DFT results

Q: What does PBEsol give for HfTi4In5 (P4/m)?
A: The volume of the unit cell is 189.2 Å³ and the number of atoms in the cell is 10.

Q: What does r2SCAN+rVV10 give for Bi34Ir3Br37 (P1)?
A: The volume of the unit cell (74 atoms) is 2423 Å³.

Q: What does LDA give for W$_5$Ta$_4$ (P$\bar{3}$m1)?
A: The volume of the unit cell is 144.4 Å³ and the number of atoms in the cell is 9.

Task: estimate the r2SCAN result for BaRaO$_2$ (Fd$\bar{3}$m).
Answer: volume of the unit cell 1433 Å³, number of atoms in the cell 64 and volume per atom 22.39 Å³

Task: estimate the r2SCAN+U result for Pa$_2$CoO$_6$ (P$\bar{3}$m1).
Answer: volume of the unit cell 111.8 Å³ and number of atoms in the cell 9

Q: What does r2SCAN+rVV10 give for MgCs$_2$Br$_4$ (Pnma)?
A: The volume of the unit cell is 1070 Å³ and the number of formula units Z is 4.

Task: estimate the PBEsol result for FeLi$_2$P$_2$S$_6$ (P312).
Answer: volume of the unit cell 198.2 Å³ and number of atoms in the cell 11

Q: What does PBE give for Ca3PN (Pm-3m)?
A: The volume of the unit cell (Z = 1) is 105.1 Å³.

Task: estimate the rSCAN result for Li$_2$Hf (P6/mmm).
Answer: volume of the unit cell (Z = 1) 56.94 Å³

Task: estimate the r2SCAN result for Pt6Cu5As (Immm).
Answer: volume of the unit cell (Z = 2) 330.0 Å³

Q: What does BEEF-vdW give for Al$_4$Mg$_{19}$Ba$_6$ (F$\bar{4}$3m)?
A: The volume of the unit cell is 3318 Å³ and the number of atoms in the cell is 116.

Q: What does PET-OMAD-S (machine-learned potential) give for PdTi2Ge2 (P4/mbm)?
A: The volume of the unit cell (10 atoms) is 153.8 Å³ and the volume per atom is 15.38 Å³.